Simulation summary

Crystal	Symmetry	Case	Method	Result
In2Ba	P6/mmm	-	LDA	formation energy -0.53 eV atom⁻¹
tetragonal Mn3Ga(112)/hexagonal SrAgP(10-12)	-	-	r2SCAN+rVV10	shortest interatomic distance across the interface 2.50 Å; interfacial dipole shift 1.45 eV
PuBaLiBr6	P-31c	-	r2SCAN+U	onset of opposite-spin states below the top of the valence band 1.06 eV; CBM offset between the two spin channels 1.69 eV
(310)-oriented GaCu2DySr2O7 surface	Ima2	top layer Cu, then SrO2	r²SCAN	E_vac − E_F 4.13 eV